Simulation summary

Formula & Space group & Method & Result \\
\hline
monoclinic K$_2$Rh$_2$Se$_3$S & Cm & PET-OMat-S (machine-learned potential) & Hill shear modulus 29.47 GPa; VRH Young's modulus 74.68 GPa; highest Γ-point phonon frequency of the simulation cell 276.8 cm-1; KRhSe$_2$–KRhS$_2$ mixing energy (P$\bar{3}$m1 endmembers as reference) 7.220 meV/atom; polycrystalline Poisson's ratio ν (Hill average) 0.267; longitudinal wave velocity of the polycrystalline aggregate 4.302 km s⁻¹ \\
monoclinic BaTa$_2$O$_6$ & C2/m & SevenNet-l3i5 (machine-learned potential) & Hill shear modulus 41.68 GPa; VRH Young's modulus 108.2 GPa; polycrystalline Poisson's ratio ν (Hill average) 0.297; longitudinal wave velocity of the polycrystalline aggregate 4.611 km s⁻¹; polycrystalline transverse sound velocity 2.476 km s⁻¹; Debye temperature from elastic constants 325.6 K \\